Calculated properties

Compound & Symmetry & Case & Functional & Remark & Result \\
\hline
Nb$_{2}$CrRu & Fm$\bar{3}$m & - & DFT (r2SCAN) & metallic, and in good metals electrons carry most of the heat & B/G 2.49; v$_{l}$ 6.29 km s⁻¹; S-wave velocity V$_{S}$ 3.22 km s⁻¹; average sound velocity 3.60 km s⁻¹; Debye temp. 433 K; minimum lattice thermal conductivity 1.2 W/(m K) \\
Sr$_{2}$CaUO$_{6}$ & P2$_{1}$/c & - & r²SCAN shifted to the HSE06 gap & - & long-wavelength index of refraction 1.91; optical dielectric constant 3.66; real refractive index (589 nm) 1.95; static electronic birefringence 0.018; 589 nm birefringence 0.019; Abbe's number 36 \\
Y$_{3}$Fe$_{4}$B$_{4}$C$_{3}$ & I4/mmm & - & DFT (r2SCAN) & - & ρλ product along the least favorable axis 209 ×10⁻¹⁶ Ω m² \\
SrB$_{2}$C$_{2}$ & I4/mcm & n-type carriers & r²SCAN + SOC & The undoped crystal's own electrons and holes change the coefficient by 10 μV/K or more up to 10¹⁸ per cm³ at 600 K and up to 10¹⁹ at 900 K, and the second set's often at heavier doping and lower temperature too. Those values, of which some even have their sign reversed, hang on the gap, and on giving electrons and holes the same relaxation time. r2SCAN usually makes a gap too narrow. HSE06 gives these bands a gap of 0.85 eV & maximum S²σ/τ at 600 K for abs(S) ≥ 100 μV/K 23 ×10¹⁰ W/(m K² s) \\
ordered Ba$_{1.5}$Ca$_{0.5}$Sb & Immm & - & r²SCAN+rVV10 & - & Ba 5d contribution to N(E$_{F}$) in states per eV per Ba atom 0.51; Ca 3d contribution to N(E$_{F}$) in states per eV per Ca atom 0.25; Sb 5s contribution to N(E$_{F}$) in states per eV per Sb atom 0.004; Sb 5p contribution to N(E$_{F}$) in states per eV per Sb atom 0.086 \\
C$_{10}$H$_{14}$N$_{2}$O$_{8}$P$_{2}$Zn$_{2}$ & P2$_{1}$/c & - & r²SCAN+rVV10 & - & E$_{hull}$ 185 meV atom⁻¹; crystal binding energy relative to isolated atoms 4.73 eV atom⁻¹; D$_{calc}$ 2.07 g/cm3 \\
Bi$_{2}$MgSe$_{4}$ & R$\bar{3}$m & hole-type charge carriers & r²SCAN + SOC & The undoped crystal's own electrons and holes change the coefficient by 10 μV/K or more up to 10¹⁸ per cm³ at 600 K and up to 10¹⁹ at 900 K, and the second set's often at heavier doping and lower temperature too. Those values, of which some even have their sign reversed, hang on the gap, and on giving electrons and holes the same relaxation time. r2SCAN usually makes a gap too narrow. HSE06 gives these bands a gap of 0.51 eV & absolute Seebeck coefficient S(T = 900 K) at doping level N = 1e+18 cm⁻³ -56 μV/K; absolute Seebeck coefficient S(T = 900 K) at doping level N = 1e+19 cm⁻³ 252 μV/K; absolute Seebeck coefficient S(T = 900 K) at doping level N = 1e+20 cm⁻³ 193 μV/K \\
NH4AgZn2F6 & Pmn21 & - & hybrid DFT (HSE06) & - & calculated direct band gap 4.42 eV; calculated E$_{g}$^SOC 4.30 eV \\
EuAuIn2 & Cmcm & (010) surface, ending in Eu over 2 In & DFT (r2SCAN) & - & specific surface energy 0.7 J/m² \\
Mg$_{2}$LaAg & F$\bar{4}$3m & - & PET-OMAD-S (machine-learned potential) & - & ΔE$_{f}$ -0.1 eV atom⁻¹ \\
Mn$_{3}$PdN antiperovskite(110) surface & - & outermost layer half a layer of Mn, subsurface MnPdN & DFT (r2SCAN) & - & direction-averaged surface stress (tensile positive) 0.9 N/m \\
WC-type ZrTe & - & - & DFT (PBEsol) & without LO-TO splitting & maximum zone-center phonon frequency (no LO-TO splitting) 211 cm-1 \\